1. rhombohedral B2CaO6Sn (space group R-3), Ca vacancy (V_Ca): r²SCAN with HSE06 band edges transition level above valence band (-1/-2) 2.13 eV, transition level below conduction band (-1/-2) 3.75 eV
2. beta-B2O3 (space group Cmc21), interstitial O: r²SCAN with HSE06 band edges transition level above valence band (+2/+1) 0.26 eV, transition level below conduction band (+2/+1) 10.37 eV, transition level above valence band (+1/0) 2.61 eV, transition level below conduction band (+1/0) 8.03 eV, transition level above valence band (0/-2) 4.40 eV, transition level below conduction band (0/-2) 6.23 eV
3. pyrite-type SnO2 (space group Pa-3), interstitial H: DFT-HSE06 transition level above valence band (+1/0) 2.57 eV, transition level below conduction band (+1/0) 0.00 eV
4. rhombohedral As6O24SrZr4 (space group R-3), O-site F (F_O), crystallographic site 18f, atomic coordinates (0.08, 0.22, 0.7): r²SCAN with HSE06 band edges transition level above valence band (+1/-1) 3.02 eV, transition level below conduction band (+1/-1) 3.38 eV
5. ferroelectric LiNbO3, O-site H (H_O): DFT-HSE06 (remark: further charges may be stable) transition level above valence band (+1/0) 4.14 eV, transition level below conduction band (+1/0) 0.98 eV
6. orthorhombic Ba2CaF6 (space group Immm), Ba-site Y (Y_Ba): DFT-HSE06 transition level above valence band (+1/0) 8.01 eV, transition level below conduction band (+1/0) 0.65 eV, transition level above valence band (0/-1) 8.09 eV, transition level below conduction band (0/-1) 0.57 eV, transition level above valence band (-1/-2) 8.40 eV, transition level below conduction band (-1/-2) 0.26 eV
7. monoclinic HNdO5S (space group P21/c), Nd-site Hf (Hf_Nd): DFT-HSE06 (remark: 4f levels left out) transition level above valence band (+1/-1) 5.23 eV, transition level below conduction band (+1/-1) 2.15 eV
8. MgCdSi2P4 (space group I-4), Mg vacancy: r²SCAN with HSE06 band edges transition level above valence band (-1/-2) 0.92 eV, transition level below conduction band (-1/-2) 1.19 eV